{"formula": "amorphous Al0.9La0.1O1.5 on 4H-SiC", "xc": "r2SCAN with hybrid band edges", "remark": "a learned potential made the glass", "hole barrier [eV]": 2.66}